DFT results

r²SCAN+U run on La2NiRhO6 (C2/m, No. 12) finished: mean atoms-in-molecules (AIM) charge on La = 2.16 e, mean atoms-in-molecules (AIM) charge on Ni = 1.35 e, mean atoms-in-molecules (AIM) charge on Rh = 1.58 e, mean atoms-in-molecules (AIM) charge on O = -1.21 e
DFT-r2SCAN run on Mg2SiO4 (Cmc21) finished: elastic stiffness constant C11 = 485 GPa, elastic stiffness constant C12 = 32.4 GPa, elastic stiffness constant C13 = 83.8 GPa, elastic stiffness constant C22 = 360 GPa, elastic stiffness constant C23 = 129 GPa, elastic stiffness constant C33 = 386 GPa
DFT-r2SCAN run on Sr3In2Sn9 (Immm, No. 71) finished: CIELAB lightness L* = 86, a* value = -1, b* (CIELAB color) = 0.00, chroma in the CIE L*a*b* colour space = 1
PBEsol+DMFT run on DyCoSi3 (I4mm, No. 107) finished: largest screened d-shell local moment in the paramagnetic phase = 0.021 μB, max. instantaneous d moment = 1.305 μB, mass enhancement m*/m = 1.068